Simulation summary

YCuO3 in R-3c, +1.6% biaxial strain in the (0001) plane; PBEsol+DMFT; electronic heat capacity coefficient γ 4.460 mJ/(mol K²)
Hf4MnFe3 in P4/mmm; PBEsol+DMFT; electronic heat capacity coefficient γ 18.640 mJ/(mol K²)
V2Ni3 in Cmcm; PBEsol+DMFT; electronic heat capacity coefficient γ 31.805 mJ/(mol K²)
Ti4CoAu in P4/mmm; PBEsol+DMFT; electronic heat capacity coefficient γ 15.204 mJ/(mol K²)
CaMnRhP2 in I-4m2, +1% uniaxial strain along [100]; PBEsol+DMFT; electronic heat capacity coefficient γ 6.255 mJ/(mol K²)
MoN in P63/mmc; PBEsol+DMFT; electronic heat capacity coefficient γ 1.858 mJ/(mol K²)
MoIr2Al in P4/mmm, (110) surface, 4.0 Å film; PBEsol+DMFT; electronic heat capacity coefficient γ 11.332 mJ/(mol K²)
ordered TiCoNiGa0.5Al0.5 in P-4m2; PBEsol+DMFT; electronic heat capacity coefficient γ 13.132 mJ/(mol K²)
NbAgCoNi3 in R3m; PBEsol+DMFT; electronic heat capacity coefficient γ 16.794 mJ/(mol K²)
Fe2CuAl3, (110) thin film, thickness: approx. 8 Å; PBEsol+DMFT; electronic heat capacity coefficient γ 47.526 mJ/(mol K²)
Hf5Ru in P4/mmm; PBEsol+DMFT; electronic heat capacity coefficient γ 13.566 mJ/(mol K²)
B2 NiAl in Pm-3m; PBEsol+DMFT; electronic heat capacity coefficient γ 1.980 mJ/(mol K²)